{"compound": "Ti₈PbGe₃", "space_group": "#44", "method": "HISS", "calculated band gap [eV]": 0.0}
{"compound": "La₄Pd₁₂Zn", "space_group": "#229", "method": "r2SCAN meta-GGA", "calculated band gap [eV]": 0.0}
{"compound": "FeMoO4Cl", "space_group": "P4/nmm", "system": "sheet, 2 layers", "method": "PBEsol+DMFT", "remark": "not the ground state", "calculated band gap [eV]": 2.6}
{"compound": "La₂Rh₃As", "space_group": "#166", "method": "HSE06 hybrid DFT", "calculated band gap [eV]": 0.0}
{"compound": "AlAsO₄", "space_group": "#216", "method": "PBE0-1/3", "calculated band gap [eV]": 7.9}
{"compound": "Sr2La4Sn3O2", "space_group": "I4/mmm", "system": "(101) surface, 4.8 Å film", "method": "r2SCAN-L", "remark": "doubtful: the gap is so narrow that the bands may be crossed or inverted", "calculated band gap [eV]": 0.0}
{"compound": "Ir₂ZnAl", "space_group": "#123", "method": "HISS+SOC", "calculated band gap [eV]": 0.0}
{"compound": "CaAuIn₄", "space_group": "#51", "method": "r2SCAN meta-GGA", "calculated band gap [eV]": 0.0}
{"compound": "Na₂U₃Se₈", "space_group": "#12", "method": "HSE06 hybrid DFT", "calculated band gap [eV]": 1.1}
{"compound": "SrCa₂Se₃", "space_group": "#71", "method": "HSE06 hybrid DFT", "calculated band gap [eV]": 3.0}
{"compound": "CrSnSbO₆", "space_group": "#102", "method": "r2SCAN+U", "calculated band gap [eV]": 2.3}
{"compound": "PtAl₇", "space_group": "#69", "method": "MS-PBEl", "calculated band gap [eV]": 0.0}
{"compound": "Ag8C31N24S", "space_group": "P1", "method": "HSE06 hybrid DFT", "calculated band gap [eV]": 2.4}
{"compound": "VS₂Br₂", "space_group": "#2", "method": "HSE06 hybrid DFT", "calculated band gap [eV]": 2.5}
{"compound": "CdBeSe2", "space_group": "Cm", "method": "HSE06 hybrid DFT", "calculated band gap [eV]": 2.5}
{"compound": "CTe₂", "space_group": "#167", "method": "HSE06+D3(BJ)", "calculated band gap [eV]": 1.1}